DFT results

cubic BaSiGe (P2₁3) was studied in PBEsol, where its volume of the unit cell (12 atoms) equals 313.5 Å³ and its volume per atom equals 26.13 Å³.

Cs3TaS4 (I-42m) was studied in PBEsol, where its volume of the unit cell (16 atoms) equals 700.6 Å³.

Be2Cd3SSe4 (I-4m2) was studied in PET-MAD-S 1.6 (machine-learned potential), where its volume of the unit cell equals 458.7 Å³, its number of formula units Z equals 2 and its volume per atom equals 22.93 Å³.

Within LDA, InAuSb2 (R3m) is found to have a volume of the unit cell (hexagonal axes, 12 atoms) of 366.9 Å³.

Within r2SCAN, monoclinic ZrTa₅C₂ (Pm) is found to have a volume of the unit cell (Z = 10) of 1239 Å³.

C14 Be₂V was studied in PET-OMat-S (machine-learned potential), where its volume of the unit cell (Z = 4) equals 116.3 Å³.

monoclinic KLiTl₂O₂ (Cm) was studied in MACE-MPA-0 (machine-learned potential), where its volume of the unit cell (12 atoms) equals 264.5 Å³ and its volume per atom equals 22.04 Å³.

Within r2SCAN, MgZn2Te3 (Cc) is found to have a volume of the unit cell of 725.3 Å³ and a number of formula units Z of 4.

Within r2SCAN, trigonal BaGeTeO₆ (P312) is found to have a volume of the unit cell of 132.1 Å³, a number of atoms in the cell of 9 and a volume per atom of 14.68 Å³.

Within r2SCAN, Mg4GeSe5 (I4/m) is found to have a volume of the unit cell (Z = 2) of 419.1 Å³.

monoclinic CsNpO₄ (P2₁/c) was studied in r2SCAN, where its volume of the unit cell (12 atoms) equals 226.2 Å³.

Within PBEsol, orthorhombic InZn₃ (Pmm2) is found to have a volume of the unit cell of 68.40 Å³ and a number of atoms in the cell of 4.

Within PBEsol, tetragonal Li₂PbGeS₄ (I4̄2m) is found to have a volume of the unit cell of 323.8 Å³, a number of atoms in the cell of 16 and a volume per atom of 20.24 Å³.

KPb2Cl5 (P21/c) was studied in r²SCAN+rVV10, where its volume of the unit cell (Z = 4) equals 860.5 Å³ and its volume per atom equals 26.89 Å³.

tetragonal GeSe (I4/m) was studied in r²SCAN+rVV10, where its volume of the unit cell (16 atoms) equals 447.2 Å³.

hexagonal Ba₂Zn₆Ge₃ (P6̄2m) was studied in r2SCAN, where its volume of the unit cell (11 atoms) equals 236.1 Å³ and its volume per atom equals 21.46 Å³.

monoclinic Hf₂GeSiO₈ (C2/m) was studied in RPBE, where its volume of the unit cell equals 264.9 Å³ and its number of atoms in the cell equals 24.

Within PBEsol, Pt2AlSi (P21/m) is found to have a volume of the unit cell of 121.5 Å³ and a number of atoms in the cell of 8.

orthorhombic RbCu₄Cl₇ (Pmn2₁) was studied in r²SCAN+U+rVV10, where its volume of the unit cell equals 549.6 Å³, its number of formula units Z equals 2 and its volume per atom equals 22.90 Å³.

Within r²SCANh, cubic InPa₃N₆ (Ia3̄) is found to have a volume of the unit cell of 1236 Å³ and a number of atoms in the cell of 80.

rhombohedral Pt₂Ga₃Sn (R3m) was studied in optB88-vdW, where its volume of the unit cell (hexagonal axes, Z = 3) equals 361.1 Å³.

orthorhombic Y₄AuTe₃ (Cmmm) was studied in r²SCAN+rVV10, where its volume of the unit cell equals 455.4 Å³ and its number of formula units Z equals 2.

rock-salt CsF (Fm3̄m) was studied in PET-MAD-S 1.6+D3(BJ) (machine-learned potential), where its volume of the unit cell equals 214.4 Å³, its number of atoms in the cell equals 8 and its volume per atom equals 26.79 Å³.

orthorhombic ordered K₀.₂Na₀.₈Br (Immm) was studied in r2SCAN, where its volume of the unit cell equals 567.3 Å³ and its number of atoms in the cell equals 20.